First-principles data

We ran r2SCAN+U on K2Pu2Cl7 (space group Cmmm) and found that its spin polarization of the current is 100 %.